SnSc2Te4 (C2/m, #12) by HSE06 with independent particles → HSE06 high-frequency dielectric constant in the independent-particle approximation 11.58, absorption coefficient α at λ = 193 nm from the HSE06 band structure 106.58 per μm